First-principles data

With SevenNet-0 (machine-learned potential), we obtain for IrZn$_{2}$ (Fm$\bar{3}$m) a unit cell volume (12 atoms) of 213.6 Å³. With PET-OMat-S (machine-learned potential), we obtain for WZn2Ga (P4/mmm) a unit cell volume of 59.25 Å³ and a number of formula units Z of 1. With r²SCAN, we obtain for Mg3Pd2Sn3 (Cmcm) a unit cell volume of 679.4 Å³ and a number of formula units Z of 4. With r²SCAN, we obtain for ScZrFe$_{2}$Ge$_{2}$C (Cm) a unit cell volume of 206.4 Å³ and a number of atoms in the cell of 14.